{"compound": "Lu2RuP", "space_group": "Amm2", "method": "PBEsol+DMFT", "Sommerfeld coefficient γ [mJ/(mol K²)]": 4.284}
{"compound": "Mn3Rh intermetallic", "space_group": "P-4m2", "system": "applied [001]–[110] shear of +5.4%", "method": "PBEsol+DMFT", "Sommerfeld coefficient γ [mJ/(mol K²)]": 54.64}